Q: What does r2SCAN+rVV10 give for Ag3 Br6 Cl2 Tc1 [No. 12]?
A: The unit cell volume is 629.0 Å³ and the number of atoms in the cell is 24.